## CuMg3Sn2S8 (space group Imm2)
r²SCAN results
logarithmic volume derivative of the magnetic moment: 0.39
bulk modulus (K): 69.1 GPa

## NiVSe4 (space group Cm)
r²SCAN+rVV10 results
logarithmic volume derivative of the magnetic moment: 0.50
bulk modulus (K): 36.3 GPa

## orthorhombic TiHf2N3 (space group Immm, orthorhombic)
r²SCAN results
logarithmic volume derivative of the magnetic moment: 6.84
bulk modulus (K): 257 GPa

## trigonal Al3Y9O2 (space group P-3m1, trigonal)
r²SCAN results
logarithmic volume derivative of the magnetic moment: 2.16
bulk modulus (K): 72.0 GPa

## monoclinic MoVNb3 (space group C2/m, monoclinic)
r²SCAN results
logarithmic volume derivative of the magnetic moment: 3.98
bulk modulus (K): 174 GPa

## orthorhombic Al2Fe3Cr (space group Cmmm, orthorhombic)
r²SCAN results
logarithmic volume derivative of the magnetic moment: 1.74
bulk modulus (K): 137 GPa

## tetragonal CuPt4Ni2Co (space group P4mm, tetragonal)
r²SCAN results
logarithmic volume derivative of the magnetic moment: 0.61
bulk modulus (K): 224 GPa

## monoclinic Ti5Te8 (space group C2/m, monoclinic)
r²SCAN+rVV10 results
logarithmic volume derivative of the magnetic moment: 2.41
bulk modulus (K): 51.1 GPa